r2SCAN gives a neutral Au vacancy in Sc4AuSe3 in P2/c (32-atom cell) a density of states N(E) averaged over approximately E_F ± 0.4 eV of 0.558 states/eV per atom. r2SCAN predicts that Mn2VSe4 in C2/m (remark: metallic, and in good metals electrons carry most of the heat) has a K/G of 2.27, a longitudinal sound velocity of 4.41 km s⁻¹, a v_t of 2.32 km s⁻¹, a Debye-averaged speed of sound of 2.60 km s⁻¹, a Θ_D of 283 K and a minimal lattice thermal conductivity (k_min) of 0.67 W m-1 K-1. HSE06+SOC gives hole-type charge carriers in WZn2MgN4 in I-42m a S (900 K, doping 1e+18 cm⁻³) of 814 μV K⁻¹, a S (900 K, doping 1e+19 cm⁻³) of 616 μV K⁻¹, a S (900 K, doping 1e+20 cm⁻³) of 419 μV K⁻¹ and a S (900 K, doping 1e+21 cm⁻³) of 232 μV K⁻¹. r2SCAN gives ZnAgF5 in P-1 a first moment of the normalized silver partial phonon density of states of 197 cm⁻¹, a first moment of the normalized zinc partial phonon density of states of 193 cm⁻¹ and a first moment of the normalized fluorine partial phonon density of states of 282 cm⁻¹. BEEF-vdW gives NiV5 in P2/m (+1% biaxial strain in the (001) plane) a cell volume per atom of 13.1 Å^3/atom. r2SCAN predicts that TbZrVO6 in P2/c (no spin) has a volumetric mass density of 5.35 g cm⁻³. HSE06 predicts that TlLaTiO4 in P4/nmm has a calculated VBM–CBM gap of 3.56 eV. HSE06 predicts that NiCuTe in F-43m (-2% biaxial strain in the (001) plane) (remark: doubtful: the k-mesh, or the interpolation on it, may be too coarse) has a lowest Γ-point phonon frequency excluding acoustic modes (imaginary reported as negative) of 113.3 cm⁻¹. r2SCAN gives SnMn in P6/mmm a real dielectric function ε_1(633 nm) of -0.87 and an ε″(633 nm) of 21. r2SCAN+DMFT at 600 K with a fixed double counting predicts that IrFe3Sc2 in P6_3/mmc (double counting: fixed, bands: r2scan, kelvin: 600) has a magnetic-ion contribution to the states at the poorer edge of the DMFT gap (0 if there is no gap or a wide band sets it) of 0.00 %. r2SCAN predicts that TiBiGeO6 in P-31c has an oxygen electric field gradient (V_zz) of 8.48 ×10²¹ V/m², an O-site field-gradient asymmetry parameter of 0.86, a magnitude of the O quadrupole coupling constant of 5.25 MHz and a highest pure quadrupole resonance frequency of oxygen of 1.42 MHz. PET-OMat-S (machine-learned potential) predicts that Pt3Rb2S4 in Fmmm has a ΔH_f of -0.72 eV atom⁻¹.